According to r2SCAN, monoclinic Sn$_5$MgS$_6$ [No. 12] has a mean electron mass of 0.19 electron masses.